DFT results

Calculations on the (100) surface of rock-salt NaCl (Fm-3m) (ending in NaCl over NaCl) with DFT (r2SCAN) yield an average surface stress (f$_{xx}$ + f$_{yy}$)/2 (positive in tension) of 0.5 N/m.
Calculations on the (010) surface of TaW (Cmmm) (ending in TaW over TaW) with DFT (r2SCAN) yield an average surface stress (f$_{xx}$ + f$_{yy}$)/2 (positive in tension) of 3.5 N/m.
With r2SCAN+rVV10, we obtain for the (100) surface of Ag3SbSe2S2 (C2) (ending in Ag over Se) an average surface stress (f$_{xx}$ + f$_{yy}$)/2 (positive in tension) of 0.2 N/m.
With DFT (r2SCAN), we obtain for a (0001)-oriented surface of MgZn2-type ScRe$_{2}$ (half a layer of Re termination above Sc) an average surface stress (f$_{xx}$ + f$_{yy}$)/2 (positive in tension) of 2.5 N/m.
Calculations on a (0 1 0)-oriented surface of BaZn$_{2}$O$_{3}$ (Immm) (BaZn$_{2}$O$_{3}$ termination above BaZn$_{2}$O$_{3}$) with DFT (r2SCAN) yield an average surface stress (f$_{xx}$ + f$_{yy}$)/2 (positive in tension) of 2.3 N/m.
With DFT (r2SCAN), we obtain for a (1 0 1)-oriented surface of YPtSi (Pnma) (Y$_{2}$PtSi termination above Pt) an average surface stress (f$_{xx}$ + f$_{yy}$)/2 (positive in tension) of 1.0 N/m.
With r2SCAN+rVV10, we obtain for a (0 0 1)-oriented surface of BaZn$_{2}$Sb$_{2}$ (Pnma) (Sb termination above Zn) an average surface stress (f$_{xx}$ + f$_{yy}$)/2 (positive in tension) of 0.9 N/m.
Calculations on a (1 0 0)-oriented surface of CdZnSe$_{2}$ (Pmn2$_{1}$) (CdZnSe$_{2}$ termination above CdZnSe$_{2}$) with r2SCAN+rVV10 yield an average surface stress (f$_{xx}$ + f$_{yy}$)/2 (positive in tension) of 0.4 N/m.
With DFT (r2SCAN), we obtain for a (1 1 0)-oriented surface of hollandite-type KV$_{4}$O$_{8}$ (half a layer of K termination above O) an average surface stress (f$_{xx}$ + f$_{yy}$)/2 (positive in tension) of 0.9 N/m.
Calculations on a (1 0 0)-oriented surface of Sc$_{3}$MgRu$_{2}$ (P4/mmm) (half a layer of Sc termination above MgRu$_{2}$) with DFT (r2SCAN) yield an average surface stress (f$_{xx}$ + f$_{yy}$)/2 (positive in tension) of 0.7 N/m.
Calculations on a (1 1 0)-oriented surface of Ca$_{2}$YAu$_{3}$ (Cmmm) (half a layer of Au termination above Ca, Au and Y) with DFT (r2SCAN) yield an average surface stress (f$_{xx}$ + f$_{yy}$)/2 (positive in tension) of 0.3 N/m.
Calculations on the (112) surface plane of Ba2InGa3Al4 (P-4m2) (GaAl-terminated, with Ba2InGaAl2 beneath) with DFT (r2SCAN) yield an average surface stress (f$_{xx}$ + f$_{yy}$)/2 (positive in tension) of 1.3 N/m.
With DFT (r2SCAN), we obtain for a (1 0 0)-oriented surface of Li$_{4}$SeO$_{5}$ (C2/c) (Li termination above O and Li) an average surface stress (f$_{xx}$ + f$_{yy}$)/2 (positive in tension) of 0.1 N/m.
With DFT (r2SCAN), we obtain for a (2 1 0)-oriented surface of NdPt (Pnma) (Pt termination above Nd) an average surface stress (f$_{xx}$ + f$_{yy}$)/2 (positive in tension) of 1.2 N/m.
With DFT (r2SCAN), we obtain for a (0 0 1)-oriented surface of Cr$_{3}$B$_{4}$ (Immm) (Cr termination above B) an average surface stress (f$_{xx}$ + f$_{yy}$)/2 (positive in tension) of 0.7 N/m.
Calculations on a (0 0 1)-oriented surface of Ti$_{2}$Mo$_{2}$C$_{3}$ (C2/m) (Mo termination above C) with DFT (r2SCAN) yield an average surface stress (f$_{xx}$ + f$_{yy}$)/2 (positive in tension) of 0.8 N/m.
Calculations on the (0001) surface of Mg2Ni3P (R-3m) (ending in half a plane of P over Mg) with DFT (r2SCAN) yield an average surface stress (f$_{xx}$ + f$_{yy}$)/2 (positive in tension) of 2.0 N/m.
Calculations on the (001) surface of CeIr2Si2 (I4/mmm) (ending in half a plane of Ce over Si) with DFT (r2SCAN) yield an average surface stress (f$_{xx}$ + f$_{yy}$)/2 (positive in tension) of 0.7 N/m.
With r2SCAN+rVV10, we obtain for the (010) surface of BaPdSb2 (Cmcm) (ending in Sb over Ba) an average surface stress (f$_{xx}$ + f$_{yy}$)/2 (positive in tension) of 0.7 N/m.
With DFT (r2SCAN), we obtain for the (101) surface of Nb5Ge3 (I4/mcm) (ending in half a plane of Ge over Nb) an average surface stress (f$_{xx}$ + f$_{yy}$)/2 (positive in tension) of 2.1 N/m.
With DFT (r2SCAN), we obtain for a (1 0 1)-oriented surface of Ag$_{2}$ZrF$_{6}$ (P4$_{2}$/mnm) (AgF termination above F) an average surface stress (f$_{xx}$ + f$_{yy}$)/2 (positive in tension) of -0.1 N/m.
Calculations on a (10$\bar{1}$4)-oriented surface of La$_{2}$MgRuO$_{6}$ (R$\bar{3}$) (2 O termination above La$_{2}$MgRuO$_{2}$) with DFT (r2SCAN) yield an average surface stress (f$_{xx}$ + f$_{yy}$)/2 (positive in tension) of 0.4 N/m.
With DFT (r2SCAN), we obtain for the (10-1) surface of WNi4P16 (C2/c) (ending in P over Ni and 3 P) an average surface stress (f$_{xx}$ + f$_{yy}$)/2 (positive in tension) of 1.3 N/m.
Calculations on a (10$\bar{1}$0)-oriented surface of Hf$_{5}$Al$_{3}$N (P6$_{3}$/mcm) (Al termination above Hf) with DFT (r2SCAN) yield an average surface stress (f$_{xx}$ + f$_{yy}$)/2 (positive in tension) of 3.4 N/m.